First-principles data

1. Ga1 Sc4 Se2 Te1 in P2/m: r²SCAN ΔE_hull 66 meV/atom, cohesive energy 4.67 eV per atom, DOS at EF 0.43 per eV per atom, Sommerfeld parameter γ from the bare DOS at EF 8.08 mJ/(mol K²), calculated density 5.06 g/cm3, E_form (SOC) -1.387 eV per atom
2. Au1 P1 Sn2 in R3m: r²SCAN ΔE_hull 122 meV/atom, cohesive energy 3.31 eV per atom, DOS at EF 0.32 per eV per atom, Sommerfeld parameter γ from the bare DOS at EF 3.00 mJ/(mol K²), calculated density 8.61 g/cm3, E_form (SOC) 0.035 eV per atom
3. Cu2 Hf3 Pt1 in P-3m1: r²SCAN ΔE_hull 87 meV/atom, cohesive energy 5.86 eV per atom, DOS at EF 0.84 per eV per atom, Sommerfeld parameter γ from the bare DOS at EF 11.82 mJ/(mol K²), calculated density 13.7 g/cm3, E_form (SOC) -0.447 eV per atom
4. Au1 Mn4 Zr5 in P4/mmm: r²SCAN ΔE_hull 121 meV/atom, cohesive energy 4.61 eV per atom, DOS at EF 0.73 per eV per atom, Sommerfeld parameter γ from the bare DOS at EF 17.2 mJ/(mol K²), calculated density 7.57 g/cm3, E_form (SOC) -0.138 eV per atom
5. Ni2 P2 Pu1 Sr1 in P-3m1: r²SCAN ΔE_hull 14 meV/atom, cohesive energy 4.57 eV per atom, DOS at EF 0.81 per eV per atom, Sommerfeld parameter γ from the bare DOS at EF 11.52 mJ/(mol K²), calculated density 7.65 g/cm3, E_form (SOC) -1.064 eV per atom
6. Ag5 Au4 Zn2 in P2/m: r²SCAN ΔE_hull 30 meV/atom, cohesive energy 2.91 eV per atom, DOS at EF 0.26 per eV per atom, Sommerfeld parameter γ from the bare DOS at EF 6.6 mJ/(mol K²), calculated density 12.85 g/cm3, E_form (SOC) -0.101 eV per atom
7. Hf1 Os1 Ti4 in C2/m: r²SCAN ΔE_hull 11 meV/atom, cohesive energy 5.83 eV per atom, DOS at EF 0.78 per eV per atom, Sommerfeld parameter γ from the bare DOS at EF 11.04 mJ/(mol K²), calculated density 9.06 g/cm3, E_form (SOC) -0.291 eV per atom
8. CrSi2 in I4/mmm: r²SCAN ΔE_hull 0.0 meV/atom, cohesive energy 4.54 eV per atom, DOS at EF 0.05 per eV per atom, Sommerfeld parameter γ from the bare DOS at EF 0.39 mJ/(mol K²), calculated density 5.16 g/cm3 [experimental value: CrSi2 (C40, P6222): density 4910 kg/m³]